Simulation summary

DFT (r2SCAN) gives AlPtPdLa (R3m, No. 160) an average La Bader charge of 1.60 e, an average Pd Bader charge of -1.25 e, an average Pt Bader charge of -2.06 e and an average Al Bader charge of 1.71 e.
DFT (r2SCAN) gives Rh5SnP (P4/mmm) an average Rh Bader charge of -0.18 e, an average Sn Bader charge of 0.92 e and an average P Bader charge of 0.00 e.
DFT (r2SCAN) gives Ag3Sc3SnSe8 (R-3m) an average Ag Bader charge of 0.46 e, an average Sc Bader charge of 1.81 e, an average Sn Bader charge of 1.39 e and an average Se Bader charge of -1.02 e.
DFT (r2SCAN) gives In2Ca8Ge (C2/m, No. 12) an average Ca Bader charge of 1.18 e, an average In Bader charge of -3.19 e and an average Ge Bader charge of -3.05 e.
DFT (r2SCAN) gives AlAuPt2 (P4/mmm, No. 123) an average Pt Bader charge of -0.80 e, an average Au Bader charge of -0.44 e and an average Al Bader charge of 2.05 e.
DFT (r2SCAN) predicts that Au4Pd2La3 (C2/m, No. 12) has an average La Bader charge of 1.64 e, an average Pd Bader charge of -0.76 e and an average Au Bader charge of -0.85 e.
DFT (r2SCAN) gives La3Cu2Si4 (C2/m) an average La Bader charge of 1.38 e, an average Cu Bader charge of -0.53 e and an average Si Bader charge of -0.78 e.
r²SCAN+rVV10 gives AmTe2O5Br (I4/mmm, No. 139) an average Am Bader charge of 2.18 e, an average Te Bader charge of 2.36 e, an average Br Bader charge of -0.66 e and an average O Bader charge of -1.25 e.
r²SCAN+rVV10 gives C13H10ClN3OS (P-1, No. 2) an average C Bader charge of 0.28 e, an average H Bader charge of 0.17 e, an average O Bader charge of -1.21 e, an average N Bader charge of -1.33 e, an average S Bader charge of 0.04 e and an average Cl Bader charge of -0.25 e.
r²SCAN+rVV10 gives C24H12I4N2 (P-1, No. 2) an average C Bader charge of 0.04 e, an average N Bader charge of -1.32 e and an average I Bader charge of 0.20 e.
DFT (r2SCAN) predicts that Zr4Ga3Al (Pmm2) has an average Zr Bader charge of 1.30 e, an average Ga Bader charge of -1.58 e and an average Al Bader charge of -0.46 e.
r²SCAN+rVV10 gives Ba2AuBi (Fm-3m) an average Ba Bader charge of 1.28 e, an average Au Bader charge of -1.03 e and an average Bi Bader charge of -1.52 e.
DFT (r2SCAN) gives ZrPd3Au3 (P63/m) an average Zr Bader charge of 1.89 e, an average Pd Bader charge of -0.12 e and an average Au Bader charge of -0.51 e.
DFT (r2SCAN) gives CoTaP (P2_1/m, No. 11) an average Ta Bader charge of 1.37 e, an average Co Bader charge of -0.14 e and an average P Bader charge of -1.23 e.
DFT (r2SCAN) gives CuCo2Y6 (Immm, No. 71) an average Y Bader charge of 1.05 e, an average Co Bader charge of -2.05 e and an average Cu Bader charge of -2.18 e.
r²SCAN+rVV10 predicts that ordered Cs0.5Rb0.375Na0.125Br (R-3m, No. 166) has an average Cs Bader charge of 0.83 e, an average Rb Bader charge of 0.83 e, an average Na Bader charge of 0.90 e and an average Br Bader charge of -0.84 e.
DFT (r2SCAN) predicts that AlZr6N (R-3, No. 148) has an average Zr Bader charge of 0.54 e, an average Al Bader charge of -1.24 e and an average N Bader charge of -2.03 e.
DFT (r2SCAN) gives Al2NiMn (P4/mmm, No. 123) an average Mn Bader charge of -0.58 e, an average Ni Bader charge of -1.99 e and an average Al Bader charge of 1.28 e.
r²SCAN+rVV10 predicts that C16H14N4O6 (C2/c, No. 15) has an average C Bader charge of 0.54 e, an average H Bader charge of 0.32 e, an average O Bader charge of -1.26 e and an average N Bader charge of -1.37 e.
DFT (r2SCAN) gives IrLa2O6 (P2_1/c, No. 14) an average La Bader charge of 2.22 e, an average Ir Bader charge of 2.20 e and an average O Bader charge of -1.11 e.
DFT (r2SCAN) gives RhAgLiF5 (C2/c, No. 15) an average Li Bader charge of 0.91 e, an average Ag Bader charge of 0.82 e, an average Rh Bader charge of 1.68 e and an average F Bader charge of -0.68 e.
r²SCAN+U gives AgCuPd2F8 (C2/m) an average Ag Bader charge of 1.00 e, an average Cu Bader charge of 1.47 e, an average Pd Bader charge of 1.35 e and an average F Bader charge of -0.65 e.
r²SCAN+rVV10 gives W2MoTe4Se2 (P3m1) an average W Bader charge of 0.70 e, an average Mo Bader charge of 1.11 e, an average Te Bader charge of -0.35 e and an average Se Bader charge of -0.57 e.
DFT (r2SCAN) predicts that Ag6Au2Zn (C2/m) has an average Ag Bader charge of 0.05 e, an average Au Bader charge of -0.41 e and an average Zn Bader charge of 0.51 e.